First-principles data

NaLi3Be2Te4 (Cm) was studied in r²SCAN+rVV10, where its volume of the unit cell equals 456.5 Å³ and its number of atoms in the cell equals 20.
Cs₃RbAu₂P₂ (#6) was studied in r²SCAN, where its cell volume V (8 atoms) equals 274.7 Å³.
Within r²SCAN, ScZrFe2RuAl (Cmc21) is found to have a volume of the unit cell of 376.3 Å³ and a number of formula units Z of 4.
LaPd₂ (#191) was studied in PET-OMat-S (machine-learned potential), where its conventional cell volume (3 atoms) equals 68.54 Å³.
Fe₇Co (#65) was studied in EAM (force field), where its volume of the conventional unit cell equals 186.3 Å³ and its number of atoms in the cell equals 16.
Within PBE+U, CsNiAsO4 (Pna21) is found to have a volume of the conventional unit cell (28 atoms) of 515.2 Å³.
Within r²SCAN+rVV10, Ba₂Zn₃Bi₄ (#99) is found to have a volume of the conventional unit cell of 267.2 Å³ and a number of formula units Z of 1.
Within HSEsol, Hf₇NbIn₄ (#8) is found to have a volume of the unit cell of 501.7 Å³ and a number of formula units Z of 2.
MoFePt₂ (#123) was studied in PET-OMat-S (machine-learned potential), where its unit cell volume equals 58.80 Å³ and its number of formula units Z equals 1.
Zr₅HfCN₅ (#156) was studied in PBEsol, where its conventional cell volume (12 atoms) equals 142.7 Å³.
Within optB86b-vdW, C15 ScCo₂ is found to have a conventional cell volume of 317.5 Å³, a number of atoms in the cell of 24 and a volume per atom of 13.23 Å³.
Within r²SCAN, κ-aluminum oxide is found to have a unit cell volume of 359.2 Å³ and a number of formula units Z of 8.
Within HSE06, BaLaGaReO₆ (#215) is found to have a unit-cell volume of 500.0 Å³ and a number of formula units Z of 4.
Within LDA, MgZn₂C₃N₆ (#12) is found to have a volume of the conventional unit cell (24 atoms) of 246.7 Å³.
Within HSE06, Cu₃PSe₃S (#8) is found to have a cell volume V (Z = 2) of 319.4 Å³.
Within r²SCAN+rVV10, UO₃ (uranium(VI) oxide) (#63) is found to have a volume of the unit cell (16 atoms) of 229.0 Å³.
Within r²SCAN, MoCo₂Ir (#38) is found to have a volume of the conventional unit cell of 203.4 Å³ and a number of formula units Z of 4.
Within r²SCAN, PdAg (#227) is found to have a unit cell volume of 509.8 Å³, a number of formula units Z of 16 and a volume per atom of 15.93 Å³.
SnGe₂SeTe₂ (#156) was studied in LDA, where its unit cell volume (Z = 1) equals 152.8 Å³.
BaO₂ (barium peroxide) (#63) was studied in PET-OMat-S (machine-learned potential) (remark: doubtful: it relaxed to a cell whose proportions differ from the given one's by over 8%), where its cell volume equals 261.3 Å³, its number of atoms in the cell equals 12 and its volume per atom equals 21.78 Å³.
Within PBEsol, BaSrZrMnO₆ (#216) (remark: not the ground state) is found to have a conventional cell volume (40 atoms) of 502.3 Å³.
YScAlN3 (P3m1) was studied in PBEsol, where its volume of the conventional unit cell (6 atoms) equals 67.42 Å³ and its volume per atom equals 11.24 Å³.
Within PBE, YbHgF₄ (#141) is found to have a unit-cell volume of 366.2 Å³, a number of formula units Z of 4 and a volume per atom of 15.26 Å³.
Cs2Ag2F9 (I-42m) was studied in r²SCAN, where its unit cell volume (Z = 2) equals 503.6 Å³ and its volume per atom equals 19.37 Å³.
Within HISS+SOC, KAcTe₂ (#166) is found to have a volume of the unit cell (hexagonal axes, 12 atoms) of 499.3 Å³.
Within r²SCAN, KBe(CO₃)F (#143) is found to have a unit cell volume (7 atoms) of 85.89 Å³ and a volume per atom of 12.27 Å³.
Within PBEsol, BaSrTe2 (R3m) is found to have a unit cell volume (hexagonal axes) of 467.8 Å³ and a number of atoms in the cell of 12.
Fe₂TeO₆ (iron tellurate) (#136) was studied in SevenNet-0 (machine-learned potential), where its conventional cell volume equals 201.1 Å³ and its number of formula units Z equals 2.
GaBNP (P3m1) was studied in rSCAN, where its cell volume V (Z = 1) equals 47.62 Å³ and its volume per atom equals 11.90 Å³.
Within r²SCAN, SnV₄O₁₂ (#2) is found to have a unit cell volume (Z = 1) of 203.8 Å³.
BiInO₃ (bismuth indate) (#62) was studied in LDA, where its conventional cell volume (20 atoms) equals 270.1 Å³.
Within r²SCAN, LaRhIr (#74) is found to have a unit-cell volume of 226.2 Å³, a number of atoms in the cell of 12 and a volume per atom of 18.85 Å³.